Simulation summary

amorphous Al2O3 with a Ni3Pt metal gate | r2SCAN with HSE06 band edges (remark: a learned potential made the glass; doubtful) | EF − Ev at the interface: 3.692 eV
4H-SiC with an amorphous B0.6Hf0.4O1.03N0.44 overlayer | r2SCAN with hybrid band edges (remark: a learned potential made the glass) | valence band offset (hole barrier): 1.293 eV
amorphous HfO2 with a largely disordered CaOs metal gate | r2SCAN with HSE06 band edges (remark: a learned potential made the glass; doubtful) | EF − Ev at the interface: 4.664 eV
amorphous HfO2 with a crystalline Mo3Nb metal gate, with 2 O/nm² at the interface | r2SCAN with HSE06 band edges (remark: a learned potential made the glass; doubtful) | EF − Ev at the interface: 3.841 eV
hexagonal Ti5Si3(10-10) on top of monoclinic BiVO4(010) | r2SCAN+rVV10 with HSE06 band edges (remark: this method failed a lab check: a barrier's change between two metals on one substrate) | EF − Ev at the interface: 2.82 eV
4H-SiC with an amorphous Al0.7Ti0.3O1.65 overlayer | r2SCAN with hybrid band edges (remark: a learned potential made the glass) | valence band offset (hole barrier): 2.868 eV
cubic Au(100) on top of cubic CsPbCl3(100) | r2SCAN+rVV10 with HSE06 band edges (remark: this method failed a lab check: a barrier's change between two metals on one substrate) | EF − Ev at the interface: 0.346 eV
4H-SiC with an amorphous B0.8Ti0.2O1.6 overlayer | r2SCAN with hybrid band edges (remark: a learned potential made the glass) | valence band offset (hole barrier): 2.934 eV